Simulation summary

glassy C0.56H0.44 (1.587 g/cm3) / r²SCAN+rVV10 (remark: a learned potential made the glass) / system pressure: 3.0 GPa